Compound & Symmetry & System & Theory & Remark & Result \\
\hline
monoclinic tricalcium tungstate & #14 & - & PET-OMat-S (machine-learned potential) & - & frequency of the lowest Γ-point optical mode (negative values denote imaginary frequencies) 78.89 cm^-1 \\
Ba2TiSe4 & P21/m & - & r2SCAN+rVV10 & - & volume per atom 31.0 Å3/atom \\
hexagonal Ga$_{3}$ScTi$_{3}$ & #176 & - & r²SCAN & - & ρ × λ (worst axis) 65.2 ×10⁻¹⁶ Ω m² \\
Li2MoF6 & P312 & - & MACE-MPA-0 (machine-learned potential) & - & Voigt–Reuss–Hill shear modulus 13.31 GPa; Hill-averaged Young's modulus 34.87 GPa; C11 66.86 GPa; C12 29.44 GPa; C13 12.34 GPa; C33 44.19 GPa \\
rhombohedral InIrMg$_{2}$O$_{6}$ & #146 & - & r²SCAN & - & indium electric field gradient (V$_{zz}$) 6.52 ×10²¹ V/m²; In quadrupolar asymmetry parameter η$_{Q}$ 0.33; absolute value of the nuclear quadrupole coupling constant of indium 122 MHz; highest zero-field quadrupole resonance frequency of the In nuclei 20.1 MHz \\
Cccm SrGa2Te4(010) on R-3m SnSb2Te4(0001) & - & - & r2SCAN+rVV10 with HSE06 band edges & - & valence-band offset (SrGa$_{2}$Te$_{4}$ minus SnSb$_{2}$Te$_{4}$) 0.40 eV; conduction-band offset (SrGa$_{2}$Te$_{4}$ minus SnSb$_{2}$Te$_{4}$) 1.02 eV \\
tetragonal Al$_{2}$CaZn$_{2}$ (101) & #139 & outermost layer half a plane of Ca, subsurface Al & r²SCAN & - & directionally averaged tensile surface stress 0.4 N/m \\
tetragonal GaIr$_{2}$Zr & #139 & - & r²SCAN & - & CIE 1976 lightness 74; a* 2; b* (CIELAB color) -6; CIE 1976 a,b chroma 6 \\
tetragonal B$_{3}$N$_{2}$P & #119 & P = 3 GPa & PET-MAD-S 1.6 (machine-learned potential) & - & frequency of the lowest Γ-point optical mode (negative values denote imaginary frequencies) 375.9 cm^-1 \\
CaSi$_{2}$/4H-SiC(000-1) stack & - & - & r²SCAN & - & interfacial energy σ 1.40 J/m^2 \\
monoclinic Cu$_{2}$O$_{5}$Y$_{2}$ & #12 & at 300 kelvin & r²SCAN & - & cubic anharmonic force as a percentage of the harmonic force at classical thermal displacements 17; % of heat-carrying phonon scattering from 4ph processes 15; percentage of κ$_{lat}$ carried by phonon coherences 19 \\
monoclinic PtS$_{2}$Se$_{2}$Sn & #12 & under uniaxial strain of -0.8% in the [001] direction & r2SCAN+D3(BJ) & without LO-TO splitting & highest optical phonon frequency at Γ 331 cm^-1 \\
monoclinic F$_{6}$NaTl$_{2}$Y & #12 & - & r2SCAN shifted to the HSE06 gap & - & n$_{∞}$ 1.70; optical permittivity ε$_{opt}$ 2.89; optical constant n at 589 nm 1.73; long-wavelength birefringence 0.004; double refraction for 589 nm light 0.005; Abbe number 35 \\
P63/mmc Ti3Al(10-10) on P4/nmm LaCuOSe(100) & - & - & r2SCAN+rVV10 & - & closest atomic contact across the interface 1.94 Å; interface dipole potential step ΔV 0.75 eV \\
LuNiSi3 & Cmmm & - & OFR2 & - & volume per atom 15.5 Å3/atom \\
Ba2HfIrO6 & R-3m & - & r²SCAN & - & J$_{s}$ 0.081 T; degree of spin polarisation at the Fermi energy -100 % \\
Hf6ZrTi & P-6m2 & - & r²SCAN & - & crystallographic density D$_{x}$ 11.46 g/cm3; formation energy with respect to competing phases 38 meV/atom; cohesive energy per atom 6.04 eV per atom; total density of states (TDOS) at E$_{F}$ 0.66 per eV per atom \\
tetragonal CoPdPtV & #119 & neutral Co monovacancy, pure-element reservoirs, 32-atom supercell & r²SCAN & doubtful & E$_{f}$ 1.42 eV \\
monoclinic Cl$_{6}$CuPb$_{2}$ & #14 & - & r2SCAN+rVV10 & - & hole effective mass along a direction 16° from [10−1] 5.3 mₑ; hole effective mass along the b axis 7.3 mₑ; hole effective mass along a direction 19° from [101] 16 mₑ \\
orthorhombic AuIn$_{4}$S$_{3}$ (001) & #59 & outermost layer 2 S, subsurface 2 In & r2SCAN+rVV10 & - & surface energy 0.71 J/m^2 \\
Fm-3m Pd(111) on Fd-3m SrPd2(111) & - & - & r2SCAN+rVV10 & - & work of separation 2.64 J/m^2; closest atomic contact across the interface 2.69 Å; Φ(Pd) − Φ(SrPd$_{2}$) 2.42 eV \\
orthorhombic BaInSi & #74 & - & r²SCAN & - & formation energy per atom -0.50 eV per atom \\
monoclinic F$_{6}$SnZr & #13 & n-type conduction & r2SCAN + spin-orbit coupling & - & thermoelectric power at 600 K and a carrier density of 1e+18 cm⁻³ -684 uV/K; thermoelectric power at 600 K and a carrier density of 1e+19 cm⁻³ -486 uV/K; thermoelectric power at 600 K and a carrier density of 1e+20 cm⁻³ -290 uV/K; thermoelectric power at 600 K and a carrier density of 1e+21 cm⁻³ -110 uV/K \\
monoclinic AgBaBiSe$_{3}$ & #11 & at 300 kelvin & r2SCAN+rVV10 & - & lattice component of thermal conductivity (κ$_{l}$) 0.93 W/m·K; isotopically pure κ$_{ph}$ 0.93 W/m·K; lattice thermal conductivity including grain-boundary scattering (100 nm grains) 0.70 W/m·K; thermal diffusivity of the lattice 0.66 mm²/s; isochoric volumetric heat capacity 1.42 MJ/(m³ K); heat-capacity-weighted anharmonic phonon linewidth as a percentage of frequency 5.9 \\
orthorhombic strontium magnesium fluoride (001) & #63 & outermost layer half a plane of F, subsurface SrMgF, from the bulk band edges & r²SCAN & - & surface IP 8.48 eV \\
zinc-blende GeSi & - & Ga incorporated on the Si sublattice neighboring Sn incorporated on the Ge sublattice, ordered alloy phase & HSE & - & magnetic moment (q = -1) 0 μ_B \\
rhombohedral Ba$_{2}$O$_{12}$Pt$_{3}$Rh & #166 & - & r²SCAN & - & Curie temperature 200 K; T$_{MFA}$ 321 K; Θ$_{CW}$ 239 K; magnon band width 272 meV \\
Tl2HgSnS4 & I-42m & - & r²SCAN & - & volume per atom 26.4 Å3/atom \\
hexagonal As$_{2}$CuNa$_{3}$Rb$_{2}$ & #194 & - & r2SCAN+rVV10 & - & Bader partial charge averaged over Rb sites 0.69 e; Bader partial charge averaged over Na sites 0.79 e; Bader partial charge averaged over Cu sites -0.45 e; Bader partial charge averaged over As sites -1.65 e \\
tetragonal In$_{2}$NbTi$_{3}$ & #123 & - & r²SCAN & - & CIE 1976 lightness 77; a* -1; b* (CIELAB color) 4; CIE 1976 a,b chroma 4 \\
vacancy-ordered double perovskite cesium hexabromotellurate & - & - & GGA-PBEsol & - & computed lowest direct bandgap 2.179 eV \\
Mn2Al5Ge5 & Cmcm & - & r²SCAN & - & largest sphere-integrated spin magnetic moment 2.98 μ_B; energy change from the most favourable altermagnetic order to the most favourable competing order -185 meV per magnetic atom \\